* cubic CdSe (100)/B3 AlSb (100) heterojunction, lattice match 2: r²SCAN+rVV10 with dielectric-dependent hybrid r²SCAN band edges (remark: this method missed its lab check) CBO (CdSe relative to AlSb) -0.90 eV